1. Ca₂CrVO₆ in P2₁/c, #14: r2SCAN+U volume of the unit cell 212.6 Å³, number of formula units Z 2
2. NiFeSe2 in P-4m2: r2SCAN+rVV10 (remark: not the ground state; doubtful) volume of the unit cell (Z = 1) 77.74 Å³